{"formula": "AgF6N2Sb", "sg": "P-1, #2", "xc": "r2SCAN", "total magnetization [μB per formula unit]": 0.00}
{"formula": "Bi3LaO6", "sg": "P6/m, #175", "xc": "r2SCAN+rVV10", "magnetic moment [μB per formula unit]": 0.00}
{"formula": "MoCo3", "sg": "Pmmn", "xc": "HSE12", "remark": "another spin order may be lower", "net moment [μB/formula unit]": 5.03}
{"formula": "Na4SrSI4", "sg": "P42/m", "xc": "r2SCAN", "total magnetic moment [μB/formula unit]": 0.00}
{"formula": "C3SiZr4", "sg": "P6_3/mmc, #194", "xc": "LDA", "magnetic moment per formula unit [μB]": 0.00}
{"formula": "AsLiO4Zn", "sg": "R3, #146", "xc": "r2SCAN+rVV10", "net magnetic moment [μB/formula unit]": 0.00}
{"formula": "B7CLa", "sg": "P-3m1, #164", "xc": "r2SCAN", "total magnetization [μB per formula unit]": 0.00}
{"formula": "Ag3GaO4Pd", "sg": "P2_1/m, #11", "xc": "r2SCAN", "remark": "the magnetic order is undecided", "magnetic moment [μB/formula unit]": 0.13}
{"formula": "Fe2NaO3", "sg": "C2/m, #12", "xc": "r2SCAN+U", "total magnetic moment [μB/formula unit]": 1.00}
{"formula": "Co4Rh", "sg": "I4/m, #87", "xc": "BLYP", "magnetic moment [μB per formula unit]": 7.67}
{"formula": "GdMg3Rh3", "sg": "R3c, #161", "xc": "PBE", "magnetic moment per formula unit [μB]": 0.00}
{"formula": "GeV2S7", "sg": "P-1", "xc": "r2SCAN+rVV10", "remark": "the magnetic order is undecided", "net moment per formula unit [μB]": 0.00}
{"formula": "FeNi2O4", "sg": "Imma, #74", "xc": "r2SCAN", "magnetic moment [μB/formula unit]": 4.00}
{"formula": "AgCdF3", "sg": "R3c", "xc": "r2SCAN", "total spin moment per formula unit [μB]": 0.00}
{"formula": "C3CaNa", "sg": "I2_13, #199", "xc": "r2SCAN", "total magnetic moment [μB per formula unit]": 0.00}
{"formula": "Sb2Sr", "sg": "P2_1/m, #11", "xc": "vdW-DF-cx", "total spin moment per formula unit [μB]": 0.00}
{"formula": "cubic perovskite H3KMg", "xc": "r2SCAN", "magnetic moment per formula unit [μB]": 0.00}
{"formula": "matlockite (ClFPb)", "xc": "r2SCAN+rVV10", "magnetic moment [μB per formula unit]": 0.00}
{"formula": "delafossite AgInO2", "xc": "HSE06", "total spin moment per formula unit [μB]": 0.00}
{"formula": "Hf2InTi", "sg": "I4/mmm, #139", "xc": "r2SCAN", "total magnetic moment per formula unit [μB]": 0.00}
{"formula": "NaTl-type LiZn", "sg": "Fd-3m, #227", "xc": "PBEsol", "magnetic moment [μB/formula unit]": 0.00}
{"formula": "TaFe2", "sg": "P63/mmc", "xc": "rev-vdW-DF2", "total magnetization [μB per formula unit]": 0.44}
{"formula": "Mn3CoSi", "sg": "P213", "xc": "PBEsol", "remark": "the magnetic order is undecided", "net magnetisation per formula unit [μ_B]": 1.24}
{"formula": "IrZn3", "sg": "P6_3/mmc, #194", "xc": "r2SCAN", "total magnetic moment [μB/formula unit]": 0.00}